First-principles data

DFT (PBEsol) gives Sr2ZrRuO6 (space group C2/m) a volume of the conventional unit cell of 255.8 Å³ and a number of atoms in the cell of 20.
revPBE+D3 predicts that PbVO2(SeO3)F (space group Pbca) has a unit cell volume (Z = 8) of 1062 Å³.
r2SCANh predicts that calcium thiosilicate (space group Pnma) has a unit cell volume of 691.6 Å³ and a number of atoms in the cell of 28.
r2SCAN+rVV10 gives Be2I3Br (space group P2_1) a unit-cell volume of 364.8 Å³ and a number of formula units Z of 2.
vdW-DF3-opt1 gives GeSb2Te4 (space group I-4m2) a unit cell volume (Z = 2) of 437.8 Å³.
DFT (PBEsol) gives Sr2AgCuSe4 (space group C2/m) a cell volume V of 418.4 Å³ and a number of atoms in the cell of 16.
DFT (PBEsol) predicts that BAl3Sb4 (space group Pmm2) has a volume of the conventional unit cell of 203.1 Å³ and a number of formula units Z of 1.
r2SCAN+rVV10 predicts that KZnHF2 (space group P4/mmm) has a volume of the conventional unit cell (Z = 1) of 61.55 Å³.
r2SCAN+rVV10 predicts that Cs4LaAc3S8 (space group R-3m) has a unit cell volume (hexagonal axes, 48 atoms) of 1633 Å³.
DFT (PBEsol) gives marcasite-type FeSe2 (space group Pnnm) a cell volume (Z = 2) of 95.49 Å³.
DFT (r2SCAN) gives RbCuNpS3 (space group Cmcm) a unit cell volume (24 atoms) of 600.7 Å³ and a volume per atom of 25.03 Å³.
LAK predicts that ytterbium hexaboride (space group Pm-3m) has a cell volume (7 atoms) of 70.42 Å³.
DFT (PBEsol) predicts that lanthanum niobate (space group I4_1/amd) has a unit cell volume of 388.8 Å³ and a number of atoms in the cell of 24.
PET-MAD-S 1.6 (machine-learned potential) gives RhSbS (space group Pmn2_1) a unit cell volume of 115.6 Å³ and a number of formula units Z of 2.
DFT (r2SCAN) gives ScAlN2 (space group Pna2_1) a cell volume of 194.1 Å³, a number of formula units Z of 4 and a volume per atom of 12.13 Å³.
DFT (r2SCAN) gives Ba2HfSnO6 (space group Fm-3m) a unit-cell volume (Z = 4) of 572.8 Å³.